First-principles data

| Compound | Symmetry | Method | Result |
|---|---|---|---|
| HgSb<sub>2</sub>S<sub>4</sub> | C2/m | r2SCAN+D4 | cell volume V 705.6 Å³; number of atoms in the cell 28; volume per atom 25.20 Å³ |
| TaV5W2 | I4/mmm | PET-MAD-S 1.6 (machine-learned potential) | unit cell volume (Z = 2) 235.6 Å³; volume per atom 14.72 Å³ |
| ordered Sn<sub>0.5</sub>Ge<sub>1.5</sub>Pb<sub>3</sub> | I-4m2 | MACE-MPA-0 (machine-learned potential) | unit-cell volume (20 atoms) 712.9 Å³ |
| scheelite-type WCaO<sub>4</sub> | - | r2SCAN | unit cell volume 311.8 Å³; number of formula units Z 4 |
| hafnium zirconium niobium nitride (HfZr<sub>4</sub>Nb<sub>2</sub>N<sub>7</sub>) | C2/m | PBE | volume of the unit cell (Z = 2) 327.0 Å³ |
| rubidium thallium oxide (Rb<sub>5</sub>TlO<sub>4</sub>) | Pmmn | r2SCAN | conventional cell volume 492.6 Å³; number of atoms in the cell 20 |
| intermetallic Co<sub>2</sub>FeGa | P4/mmm | HSE06 | volume of the conventional unit cell (Z = 1) 48.40 Å³; volume per atom 12.10 Å³ |
| intermetallic NbRuCo<sub>2</sub> | P4/mmm | PBEsol | cell volume V (Z = 1) 50.02 Å³; volume per atom 12.50 Å³ |